[r2SCAN meta-GGA] Al₄Zn₂Ca (space group Cmmm): width of hyperbolic range = 0.00 eV, mean interband ε2 from 800 to 2500 nm = 45